DFT results

- Cu₃NiBr₈ (C2/m): r2SCAN+U+rVV10 Ni-site V_zz 7.54 ×10²¹ V/m², EFG asymmetry (Ni) 0.06, Ni quadrupolar coupling magnitude 29.5 MHz, highest ν_NQR(Ni) 14.8 MHz
- SrAl₂C₂ (P3̄m1): DFT (r2SCAN) Sr-site V_zz -9.64 ×10²¹ V/m², EFG asymmetry (Sr) 0.00, Sr quadrupolar coupling magnitude 71.1 MHz, highest ν_NQR(Sr) 11.8 MHz, Al-site V_zz 0.85 ×10²¹ V/m², EFG asymmetry (Al) 0.00
- Pd2RuTe6 (Pnnm): r2SCAN+rVV10 Pd-site V_zz -0.90 ×10²¹ V/m², EFG asymmetry (Pd) 0.36, Pd quadrupolar coupling magnitude 14.3 MHz, highest ν_NQR(Pd) 4.20 MHz, Ru-site V_zz -4.00 ×10²¹ V/m², EFG asymmetry (Ru) 0.10
- HfZr₂InC (P4/mmm): DFT (r2SCAN) C-site V_zz -0.06 ×10²¹ V/m², EFG asymmetry (C) 0.00
- NH4CdCl3 (Pnma): r2SCAN+rVV10 N-site V_zz 0.17 ×10²¹ V/m², EFG asymmetry (N) 0.77, N quadrupolar coupling magnitude 0.084 MHz, highest ν_NQR(N) 0.079 MHz, Cd-site V_zz -4.21 ×10²¹ V/m², EFG asymmetry (Cd) 0.96
- Ba₃Cu₂O₄F₂ (I4/mmm): r2SCAN+U Cu-site V_zz -5.25 ×10²¹ V/m², EFG asymmetry (Cu) 0.00, Cu quadrupolar coupling magnitude 27.9 MHz, highest ν_NQR(Cu) 14.0 MHz, O-site V_zz 12.3 ×10²¹ V/m², EFG asymmetry (O) 0.46
- VRhGe (Pnma): DFT (r2SCAN) V-site V_zz 1.74 ×10²¹ V/m², EFG asymmetry (V) 0.04, V quadrupolar coupling magnitude 2.18 MHz, highest ν_NQR(V) 0.467 MHz, Rh-site V_zz 0.56 ×10²¹ V/m², EFG asymmetry (Rh) 0.24
- In₄GaSn (C2/m): DFT (r2SCAN) Ga-site V_zz -5.19 ×10²¹ V/m², EFG asymmetry (Ga) 0.32, Ga quadrupolar coupling magnitude 21.5 MHz, highest ν_NQR(Ga) 10.9 MHz, Sn-site V_zz 0.76 ×10²¹ V/m², EFG asymmetry (Sn) 0.51
- Ba₂CuGa (R3m): r2SCAN+rVV10 Cu-site V_zz 6.24 ×10²¹ V/m², EFG asymmetry (Cu) 0.00, Cu quadrupolar coupling magnitude 33.2 MHz, highest ν_NQR(Cu) 16.6 MHz, Ga-site V_zz 0.87 ×10²¹ V/m², EFG asymmetry (Ga) 0.00
- Ba₂Mg₆PdGa (R3̄m): DFT (r2SCAN) Ga-site V_zz 0.03 ×10²¹ V/m²
- SrAuSi (P2₁3): DFT (r2SCAN) Sr-site V_zz 1.69 ×10²¹ V/m², EFG asymmetry (Sr) 0.00, Sr quadrupolar coupling magnitude 12.4 MHz, highest ν_NQR(Sr) 2.07 MHz
- La₆Sn₂NF (Fm3̄m): r2SCAN+rVV10 La-site V_zz -8.30 ×10²¹ V/m², EFG asymmetry (La) 0.00, La quadrupolar coupling magnitude 41.3 MHz, highest ν_NQR(La) 8.86 MHz, Sn-site V_zz 0.00 ×10²¹ V/m², N-site V_zz 0.00 ×10²¹ V/m²
- BaMg₃Rh₂ (Cmcm): DFT (r2SCAN) Ba-site V_zz -12.5 ×10²¹ V/m², EFG asymmetry (Ba) 0.37, Ba quadrupolar coupling magnitude 71.6 MHz, highest ν_NQR(Ba) 36.6 MHz, Rh-site V_zz -12.3 ×10²¹ V/m², EFG asymmetry (Rh) 0.26
- CaYCuTe₃ (P2₁/m): r2SCAN+rVV10 Ca-site V_zz -1.31 ×10²¹ V/m², EFG asymmetry (Ca) 0.52, Ca quadrupolar coupling magnitude 1.29 MHz, highest ν_NQR(Ca) 0.268 MHz, Y-site V_zz -0.76 ×10²¹ V/m², EFG asymmetry (Y) 0.46
- Ca5LaPt6 (Cmmm): DFT (r2SCAN) La-site V_zz 1.50 ×10²¹ V/m², La quadrupolar coupling magnitude 7.45 MHz, highest ν_NQR(La) 1.59 MHz
- Cs₂HgSe₂ (Pbam): r2SCAN+rVV10 Cs-site V_zz 7.69 ×10²¹ V/m², EFG asymmetry (Cs) 0.37, Cs quadrupolar coupling magnitude 0.638 MHz, highest ν_NQR(Cs) 0.135 MHz, Se-site V_zz 36.1 ×10²¹ V/m², EFG asymmetry (Se) 0.01
- N₃SO₂F (Cc): r2SCAN+rVV10 S-site V_zz -8.76 ×10²¹ V/m², EFG asymmetry (S) 0.86, S quadrupolar coupling magnitude 14.7 MHz, highest ν_NQR(S) 8.20 MHz, F-site V_zz 24.4 ×10²¹ V/m², EFG asymmetry (F) 0.08
- Ta2Pd9Sn (P4/mmm): DFT (r2SCAN) Ta-site V_zz -2.25 ×10²¹ V/m², EFG asymmetry (Ta) 0.00, Ta quadrupolar coupling magnitude 172 MHz, highest ν_NQR(Ta) 36.9 MHz, Sn-site V_zz -3.01 ×10²¹ V/m², EFG asymmetry (Sn) 0.00
- Cu2Au6Al (Fmmm): DFT (r2SCAN) Cu-site V_zz -0.68 ×10²¹ V/m², EFG asymmetry (Cu) 0.13, Cu quadrupolar coupling magnitude 3.60 MHz, highest ν_NQR(Cu) 1.81 MHz, Al-site V_zz -0.52 ×10²¹ V/m², EFG asymmetry (Al) 0.17
- C₁₀H₁₇NO₆ (P2₁): r2SCAN+rVV10 N-site V_zz -6.60 ×10²¹ V/m², EFG asymmetry (N) 0.40, N quadrupolar coupling magnitude 3.26 MHz, highest ν_NQR(N) 2.78 MHz
- CaBiO₃ (C2/m): DFT (r2SCAN) Ca-site V_zz -2.73 ×10²¹ V/m², EFG asymmetry (Ca) 0.79, Ca quadrupolar coupling magnitude 2.70 MHz, highest ν_NQR(Ca) 0.539 MHz
- RbRh(SO₄)₂ (C2/m): DFT (r2SCAN) S-site V_zz -2.58 ×10²¹ V/m², EFG asymmetry (S) 0.26, S quadrupolar coupling magnitude 4.33 MHz, highest ν_NQR(S) 2.19 MHz
- MgPdF₄ (Cmmm): DFT (r2SCAN) Mg-site V_zz 1.13 ×10²¹ V/m², EFG asymmetry (Mg) 0.05, Mg quadrupolar coupling magnitude 5.44 MHz, highest ν_NQR(Mg) 1.63 MHz
- Na₂LiBi (P6₃/mmc): r2SCAN+rVV10 Na-site V_zz -0.34 ×10²¹ V/m², EFG asymmetry (Na) 0.00, Na quadrupolar coupling magnitude 0.853 MHz, highest ν_NQR(Na) 0.427 MHz, Li-site V_zz 0.20 ×10²¹ V/m², EFG asymmetry (Li) 0.00